Simulation summary

DFT (PBEsol) predicts that In2CdGeSb3As [No. 8] has a polycrystalline transverse sound velocity of 1.953 km s⁻¹ and a Debye temperature Θ_D from the average sound velocity of 206.5 K.
DFT (r2SCAN) predicts that MnW5Si2 [P-4m2] has a polycrystalline transverse sound velocity of 3.118 km s⁻¹ and a Debye temperature Θ_D from the average sound velocity of 427.1 K.
hybrid DFT (HSE06) gives W2AgRh [Pmm2] a polycrystalline transverse sound velocity of 2.491 km s⁻¹ and a Debye temperature Θ_D from the average sound velocity of 336.1 K.
DFT (PBEsol) gives Hg2SnGeAs2P2 [C2] a polycrystalline transverse sound velocity of 2.089 km s⁻¹ and a Debye temperature Θ_D from the average sound velocity of 237.6 K.
PET-OMat-S (machine-learned potential) gives Ag2HgSnS2Se2 [Cm] a polycrystalline transverse sound velocity of 1.584 km s⁻¹ and a Debye temperature Θ_D from the average sound velocity of 176.6 K.
PET-OMat-S (machine-learned potential) predicts that PbCdRbCs [No. 40] has a polycrystalline transverse sound velocity of 0.969 km s⁻¹ and a Debye temperature Θ_D from the average sound velocity of 88.61 K.
SevenNet-0 (machine-learned potential) gives Ti6MoWCo4 [I4/mmm] a polycrystalline transverse sound velocity of 1.346 km s⁻¹ and a Debye temperature Θ_D from the average sound velocity of 189.2 K.
MACE-MPA-0 (machine-learned potential) gives AgLiPdY3 [No. 139] a polycrystalline transverse sound velocity of 2.125 km s⁻¹ and a Debye temperature Θ_D from the average sound velocity of 246.2 K.
DFT (PBEsol) predicts that NaKCs4At6 [No. 12] has a polycrystalline transverse sound velocity of 0.950 km s⁻¹ and a Debye temperature Θ_D from the average sound velocity of 84.47 K.
hybrid DFT (HSE06) gives Al3Co2 [No. 139] a polycrystalline transverse sound velocity of 4.052 km s⁻¹ and a Debye temperature Θ_D from the average sound velocity of 580.9 K.
DFT (PBEsol) predicts that La2AlPb [Amm2] has a polycrystalline transverse sound velocity of 1.890 km s⁻¹ and a Debye temperature Θ_D from the average sound velocity of 201.2 K.
DFT (PBEsol) predicts that Al2GaP3 [No. 20] has a polycrystalline transverse sound velocity of 4.036 km s⁻¹ and a Debye temperature Θ_D from the average sound velocity of 489.6 K.
N12 gives SrAg2Se2 [I4/mmm] a polycrystalline transverse sound velocity of 1.665 km s⁻¹ and a Debye temperature Θ_D from the average sound velocity of 196.2 K.
hybrid DFT (HSE06) predicts that BaPtSn2Si [I4mm] has a polycrystalline transverse sound velocity of 2.387 km s⁻¹ and a Debye temperature Θ_D from the average sound velocity of 272.8 K.
hybrid DFT (HSE06) predicts that Ga2CoNb [No. 123] has a polycrystalline transverse sound velocity of 3.087 km s⁻¹ and a Debye temperature Θ_D from the average sound velocity of 422.4 K.
SevenNet-l3i5 (machine-learned potential) gives TiHfMg2O6 [No. 146] a polycrystalline transverse sound velocity of 3.773 km s⁻¹ and a Debye temperature Θ_D from the average sound velocity of 563.0 K.
PET-MAD-S 1.6 (machine-learned potential) predicts that Cu6Ir2Hg3Mg [No. 160] has a polycrystalline transverse sound velocity of 1.889 km s⁻¹ and a Debye temperature Θ_D from the average sound velocity of 256.6 K.
MACE-MPA-0+D3(BJ) (machine-learned potential) predicts that GaAlZnSe4 [No. 74] has a polycrystalline transverse sound velocity of 2.393 km s⁻¹ and a Debye temperature Θ_D from the average sound velocity of 288.4 K.
DFT (r2SCAN) gives Pt4Fe [No. 87] a polycrystalline transverse sound velocity of 2.026 km s⁻¹ and a Debye temperature Θ_D from the average sound velocity of 276.3 K.
DFT (r2SCAN) gives AlGaInBAs3N [No. 1] a polycrystalline transverse sound velocity of 3.208 km s⁻¹ and a Debye temperature Θ_D from the average sound velocity of 404.2 K.
DFT (PBEsol) predicts that Co3Ni2Rh [No. 123] has a polycrystalline transverse sound velocity of 3.483 km s⁻¹ and a Debye temperature Θ_D from the average sound velocity of 518.6 K.
PET-MAD-S 1.6 (machine-learned potential) gives Hg3CdSe3S [No. 160] a polycrystalline transverse sound velocity of 1.364 km s⁻¹ and a Debye temperature Θ_D from the average sound velocity of 149.8 K.
PET-MAD-S 1.6 (machine-learned potential) gives Mg4SiGeO8 [No. 216] a polycrystalline transverse sound velocity of 5.412 km s⁻¹ and a Debye temperature Θ_D from the average sound velocity of 836.3 K.
PET-MAD-S 1.6 (machine-learned potential) predicts that Zn2Si2PSb2As [No. 1] (P1 configuration, 50% heteroatomic pairs) has a polycrystalline transverse sound velocity of 2.841 km s⁻¹ and a Debye temperature Θ_D from the average sound velocity of 327.0 K.
DFT (PBEsol) gives Pd8Co [No. 139] a polycrystalline transverse sound velocity of 2.445 km s⁻¹ and a Debye temperature Θ_D from the average sound velocity of 337.7 K.
DFT (PBEsol) predicts that SrMnRhAs2 [F222] has a polycrystalline transverse sound velocity of 2.145 km s⁻¹ and a Debye temperature Θ_D from the average sound velocity of 267.9 K.
DFT (PBEsol) predicts that Sr6AlFeO2 [Fm-3m] has a polycrystalline transverse sound velocity of 2.474 km s⁻¹ and a Debye temperature Θ_D from the average sound velocity of 275.2 K.
DFT (PBEsol) gives Ca2MgS3 [No. 71] a polycrystalline transverse sound velocity of 3.998 km s⁻¹ and a Debye temperature Θ_D from the average sound velocity of 479.9 K.
DFT (r2SCAN) predicts that PbCaF4 [No. 123] has a polycrystalline transverse sound velocity of 2.375 km s⁻¹ and a Debye temperature Θ_D from the average sound velocity of 318.8 K.
DFT (PBEsol) gives MoYN3 [No. 40] a polycrystalline transverse sound velocity of 3.440 km s⁻¹ and a Debye temperature Θ_D from the average sound velocity of 470.8 K.
DFT (PBEsol) predicts that Sc2TiZn6 [P6/mmm] has a polycrystalline transverse sound velocity of 3.261 km s⁻¹ and a Debye temperature Θ_D from the average sound velocity of 427.4 K.
MACE-MPA-0 (machine-learned potential) predicts that Sn8PdCuLa4 [No. 8] has a polycrystalline transverse sound velocity of 2.121 km s⁻¹ and a Debye temperature Θ_D from the average sound velocity of 233.8 K.